Simulation summary

Calculations on Mn3B7O13F boracite (300 K) with r²SCAN+U yield a lattice thermal conductivity (a) of 8.6 W/(m K), a lattice thermal conductivity (b) of 8.6 W/(m K) and a lattice thermal conductivity (c) of 11 W/(m K).

With r²SCAN+U, we obtain for tetragonal MnGe2O6 (P4_2/mnm, no. 136) (600 K) a lattice thermal conductivity of 16 W/(m K), an isotopically pure lattice thermal conductivity of 16 W/(m K), a lattice thermal conductivity in 100 nm grains of 11 W/(m K), a lattice thermal diffusivity of 4.0 mm²/s, an isochoric heat capacity of 3.99 MJ/(m³ K) and a heat capacity weighted anharmonic linewidth percent of frequency of 2.0.

With r2SCAN, we obtain for monoclinic Ba2MoO3F4 (Cc, no. 9) (300 K) a lattice thermal conductivity (a) of 1.2 W/(m K), a lattice thermal conductivity (b) of 1.0 W/(m K) and a lattice thermal conductivity (c) of 1.7 W/(m K).

With r²SCAN+rVV10, we obtain for Ge2TeS2 (Cc) (at 300 K) a lattice thermal conductivity (a) of 0.75 W/(m K), a lattice thermal conductivity (b) of 0.75 W/(m K) and a lattice thermal conductivity (c) of 0.73 W/(m K).

Calculations on HfZr2Ni4Sb4 (I-42m) (at 300 K) with r2SCAN yield a lattice thermal conductivity of 7.8 W/(m K), an isotopically pure lattice thermal conductivity of 8.0 W/(m K), a lattice thermal conductivity in 100 nm grains of 4.5 W/(m K), a lattice thermal diffusivity of 4.0 mm²/s, an isochoric heat capacity of 1.95 MJ/(m³ K) and a heat capacity weighted anharmonic linewidth percent of frequency of 0.65.

Calculations on monoclinic LiSmO2 (P2_1/c, no. 14) (300 K) with r2SCAN yield a lattice thermal conductivity (a) of 3.0 W/(m K), a lattice thermal conductivity (b) of 2.4 W/(m K) and a lattice thermal conductivity (c) of 2.4 W/(m K).

With r2SCAN, we obtain for tetragonal BaPd2O3 (I4_1/amd, no. 141) (300 K) a lattice thermal conductivity (a) of 3.8 W/(m K), a lattice thermal conductivity (b) of 3.8 W/(m K) and a lattice thermal conductivity (c) of 3.3 W/(m K).

With r2SCAN, we obtain for monoclinic AgGa5Se8 (C2, no. 5) (600 K) a lattice thermal conductivity (a) of 1.2 W/(m K), a lattice thermal conductivity (b) of 1.4 W/(m K) and a lattice thermal conductivity (c) of 1.2 W/(m K).

Calculations on YOCl (R-3m) (at 300 K) with r²SCAN+rVV10 yield a lattice thermal conductivity of 13 W/(m K), an isotopically pure lattice thermal conductivity of 14 W/(m K), a lattice thermal conductivity in 100 nm grains of 8.2 W/(m K), a lattice thermal diffusivity of 7.3 mm²/s, an isochoric heat capacity of 1.85 MJ/(m³ K) and a heat capacity weighted anharmonic linewidth percent of frequency of 1.2.

With r2SCAN, we obtain for orthorhombic LaPS (Pnma, no. 62) (600 K) a lattice thermal conductivity (a) of 2.5 W/(m K), a lattice thermal conductivity (b) of 3.6 W/(m K) and a lattice thermal conductivity (c) of 1.5 W/(m K).

With r2SCAN, we obtain for triclinic ordered Hf0.75Ti0.25O2 (P-1, no. 2) (600 K) a lattice thermal conductivity (a) of 2.6 W/(m K), a lattice thermal conductivity (b) of 2.6 W/(m K) and a lattice thermal conductivity (c) of 3.0 W/(m K).

With r2SCAN, we obtain for half-Heusler TiCoAs (300 K) a lattice thermal conductivity of 35 W/(m K), an isotopically pure lattice thermal conductivity of 36 W/(m K), a lattice thermal conductivity in 100 nm grains of 22 W/(m K), a lattice thermal diffusivity of 14 mm²/s, an isochoric heat capacity of 2.58 MJ/(m³ K) and a heat capacity weighted anharmonic linewidth percent of frequency of 0.25.

With r2SCAN, we obtain for tetragonal Cu2ZnO4 (I4_1/amd, no. 141) (300 K) a lattice thermal conductivity (a) of 32 W/(m K), a lattice thermal conductivity (b) of 32 W/(m K) and a lattice thermal conductivity (c) of 6.9 W/(m K).

With r²SCAN+rVV10, we obtain for cubic ordered InSb0.125As0.875 (F-43m, no. 216) (300 K) a lattice thermal conductivity of 16 W/(m K), an isotopically pure lattice thermal conductivity of 16 W/(m K), a lattice thermal conductivity in 100 nm grains of 5.4 W/(m K), a lattice thermal diffusivity of 12 mm²/s, an isochoric heat capacity of 1.37 MJ/(m³ K) and a heat capacity weighted anharmonic linewidth percent of frequency of 1.0.

With r2SCAN, we obtain for Li4Ca2MgSi2N6 (C2/m) (at 600 K) a lattice thermal conductivity of 4.0 W/(m K), an isotopically pure lattice thermal conductivity of 4.1 W/(m K), a lattice thermal conductivity in 100 nm grains of 3.5 W/(m K), a lattice thermal diffusivity of 1.2 mm²/s, an isochoric heat capacity of 3.48 MJ/(m³ K) and a heat capacity weighted anharmonic linewidth percent of frequency of 5.0.

With r2SCAN, we obtain for thiospinel CoRh2S4 (Fd-3m, no. 227) (600 K) a lattice thermal conductivity of 13 W/(m K), an isotopically pure lattice thermal conductivity of 13 W/(m K), a lattice thermal conductivity in 100 nm grains of 6.8 W/(m K), a lattice thermal diffusivity of 5.5 mm²/s, an isochoric heat capacity of 2.37 MJ/(m³ K) and a heat capacity weighted anharmonic linewidth percent of frequency of 1.3.

With r2SCAN, we obtain for 2H-copper gallium oxide (P6_3/mmc, no. 194) (300 K) a lattice thermal conductivity of 32 W/(m K), an isotopically pure lattice thermal conductivity of 32 W/(m K), a lattice thermal conductivity in 100 nm grains of 14 W/(m K), a lattice thermal diffusivity of 11 mm²/s, an isochoric heat capacity of 2.93 MJ/(m³ K) and a heat capacity weighted anharmonic linewidth percent of frequency of 1.6.

With r2SCAN, we obtain for monoclinic Gd5Ru2O12 (C2/m, no. 12) (300 K) a lattice thermal conductivity of 9.5 W/(m K), an isotopically pure lattice thermal conductivity of 9.7 W/(m K), a lattice thermal conductivity in 100 nm grains of 5.5 W/(m K), a lattice thermal diffusivity of 3.9 mm²/s, an isochoric heat capacity of 2.42 MJ/(m³ K) and a heat capacity weighted anharmonic linewidth percent of frequency of 1.3.

With r2SCAN, we obtain for tetragonal Gd2Ge2O7 (gadolinium pyrogermanate) (P4_12_12, no. 92) (300 K) a lattice thermal conductivity of 3.4 W/(m K), an isotopically pure lattice thermal conductivity of 3.4 W/(m K), a lattice thermal conductivity in 100 nm grains of 2.4 W/(m K), a lattice thermal diffusivity of 1.4 mm²/s, an isochoric heat capacity of 2.32 MJ/(m³ K) and a heat capacity weighted anharmonic linewidth percent of frequency of 2.1.

With r²SCAN+rVV10, we obtain for Rb2PtSe2 (Immm) (at 300 K) a lattice thermal conductivity of 2.7 W/(m K), an isotopically pure lattice thermal conductivity of 2.8 W/(m K), a lattice thermal conductivity in 100 nm grains of 2.0 W/(m K), a lattice thermal diffusivity of 2.0 mm²/s, an isochoric heat capacity of 1.40 MJ/(m³ K) and a heat capacity weighted anharmonic linewidth percent of frequency of 1.8.

Calculations on hexagonal Ca3(BO3)As (P6_3/mmc, no. 194) (600 K) with r2SCAN yield a lattice thermal conductivity (a) of 1.7 W/(m K), a lattice thermal conductivity (b) of 1.7 W/(m K) and a lattice thermal conductivity (c) of 1.7 W/(m K).

With r²SCAN+U, we obtain for clinopyroxene CaMnSi2O6 (600 K) a lattice thermal conductivity of 3.1 W/(m K), an isotopically pure lattice thermal conductivity of 3.1 W/(m K), a lattice thermal conductivity in 100 nm grains of 2.8 W/(m K), a lattice thermal diffusivity of 0.98 mm²/s, an isochoric heat capacity of 3.16 MJ/(m³ K) and a heat capacity weighted anharmonic linewidth percent of frequency of 3.9.

With r2SCAN, we obtain for orthorhombic TbPS (Pnma, no. 62) (300 K) a lattice thermal conductivity (a) of 7.0 W/(m K), a lattice thermal conductivity (b) of 8.6 W/(m K) and a lattice thermal conductivity (c) of 3.3 W/(m K).

Calculations on orthorhombic TiSn7O16 (Immm, no. 71) (300 K) with r2SCAN yield a lattice thermal conductivity (a) of 24 W/(m K), a lattice thermal conductivity (b) of 22 W/(m K) and a lattice thermal conductivity (c) of 25 W/(m K).